Simulation summary

[r²SCAN] Ni8PdAuSn2 (P-1): unit cell volume = 154.7 Å³, number of atoms in the cell = 12, volume per atom = 12.89 Å³
[SevenNet-l3i5 (machine-learned potential)] tetragonal ZrNb3C4 (I4/mmm): unit cell volume (Z = 2) = 189.1 Å³
[r²SCAN] cubic ordered Cd0.125Zn0.875Se (F-43m): conventional cell volume = 1502 Å³, number of atoms in the cell = 64
[MS2] Nb (Im-3m): unit cell volume = 36.11 Å³, number of atoms in the cell = 2
[r²SCAN+rVV10] orthorhombic CsSnBr3: unit cell volume (Z = 4) = 759.0 Å³
[HSE06] monoclinic SrIn2I4 (C2/m): conventional cell volume (14 atoms) = 648.8 Å³
[GFN1-xTB (tight binding)] zincblende GaP: volume of the conventional unit cell = 180.3 Å³, number of atoms in the cell = 8
[PBE] trigonal Sr4HgSnS6 (P-3m1): cell volume (12 atoms) = 316.4 Å³
[PBEsol] monoclinic SrPdO3 (C2/m): cell volume (20 atoms) = 266.7 Å³, volume per atom = 13.34 Å³
[r²SCAN-L] TiVC (I41md): conventional cell volume = 287.1 Å³, number of formula units Z = 8
[PBEsol] cubic NiIn4 (Pm-3m): cell volume (Z = 1) = 119.2 Å³, volume per atom = 23.83 Å³
[r²SCAN] tetragonal Cs2ZnO2 (I4/mmm): unit cell volume = 268.3 Å³, number of atoms in the cell = 10, volume per atom = 26.83 Å³
[SevenNet-l3i5 (machine-learned potential)] CaLiLuIn (F-43m): unit cell volume = 422.3 Å³, number of formula units Z = 4
[MACE-MPA-0 (machine-learned potential)] tetragonal Pb2TaSnO6 (P4/mmm): unit cell volume = 142.6 Å³, number of formula units Z = 1
[PBEsol] tetragonal Fe5B2Ge (I4/mcm): cell volume (32 atoms) = 315.5 Å³
[r²SCAN] Co2Pd2Pt (I4/mmm): unit cell volume = 135.8 Å³, number of atoms in the cell = 10